DFT results

* AgBr4MgNa in Imma: r2SCAN+rVV10 volume per atom 27.4 Å³ per atom